orthorhombic Cd1 Sn1 Sr1 Zn2 [Imm2, No. 44] | PET-MAD-S 1.6 (machine-learned potential) | volume of the conventional unit cell (Z = 2) 235.3 Å³
orthorhombic Fe4 Pd1 Pt3 [Cmmm, No. 65] | GGA-PBE | cell volume V (Z = 2) 223.2 Å³